Computed values

EuAl$_{7}$Ge$_{3}$ (R$\bar{3}$c) | PBE+U (remark: another spin order may be lower) | total magnetic moment 7.16 μB/formula unit